Simulation summary

Crystal	Symmetry	Case	Theory	Remark	Result	measured
γ′-divanadium pentoxide	-	temperature: 300	Boltzmann equation in the hybrid HSE06	relaxed again to an a axis 9% longer than its try's	average κ$_{L}$ at room temperature (HSE06, BTE) 1.48 W/m·K; min. principal κ$_{L}$ (300 K, BTE, HSE06) 0.90 W/m·K; ratio of largest to smallest principal lattice thermal conductivity at room temperature from the phonon Boltzmann equation at the HSE06 level 2.73; HSE06-BTE average phonon linewidth normalized by frequency at room temperature 6.80 %; wave-like tunneling fraction of κ$_{L}$ at room temperature from the Boltzmann transport equation with HSE06 42.41 %	V2O5 (Pmmn): thermal conductivity = 4.4 W/(m K) (298 K)
Sc$_{2}$Ba$_{2}$O$_{5}$	Ima2, #46	temperature: 300	Boltzmann equation in the hybrid HSE06	-	average κ$_{L}$ at room temperature (HSE06, BTE) 2.85 W/m·K; min. principal κ$_{L}$ (300 K, BTE, HSE06) 2.40 W/m·K; ratio of largest to smallest principal lattice thermal conductivity at room temperature from the phonon Boltzmann equation at the HSE06 level 1.40; average frequency-normalised phonon broadening at room temperature at the HSE06 level 4.1 %; wave-like tunneling fraction of κ$_{L}$ at room temperature from the Boltzmann transport equation with HSE06 16.97 %	-
GeSi$_{2}$N$_{4}$	P2$_{1}$/m, #11	temperature: 300	Boltzmann equation in the hybrid HSE06	-	average κ$_{L}$ at room temperature (HSE06, BTE) 102.94 W/m·K; phonon thermal conductivity κ$_{ph}$ at room temperature in the direction of poorest heat conduction, calculated with HSE06 62.4 W/m·K; ratio of largest to smallest principal lattice thermal conductivity at room temperature from the phonon Boltzmann equation at the HSE06 level 2.73; HSE06-BTE average phonon linewidth normalized by frequency at room temperature 0.20 %; wave-like tunneling fraction of κ$_{L}$ at room temperature from the Boltzmann transport equation with HSE06 0.00 %	-
Cu2Ga2Se3S	C2	temperature: 300	Boltzmann equation in the hybrid HSE06	-	average κ$_{L}$ at room temperature (HSE06, BTE) 5.99 W/m·K; min. principal κ$_{L}$ (300 K, BTE, HSE06) 5.68 W/m·K; ratio of largest to smallest principal lattice thermal conductivity at room temperature from the phonon Boltzmann equation at the HSE06 level 1.14; HSE06-BTE average phonon linewidth normalized by frequency at room temperature 2.20 %; wave-like tunneling fraction of κ$_{L}$ at room temperature from the Boltzmann transport equation with HSE06 2.00 %	-